Computed values

According to DFT-r2SCAN, MnFeNi<sub>4</sub>Si<sub>2</sub> (space group P4/mmm) (remark: doubtful) has an energy of formation of -0.37 eV/atom.

According to DFT-HSE06, Ca<sub>5</sub>Sb<sub>2</sub>Te<sub>2</sub> (space group Cmce) has a lattice thermal conductivity in its best direction at 300 K by the Boltzmann equation in HSE06 of 0.94 W/(m K).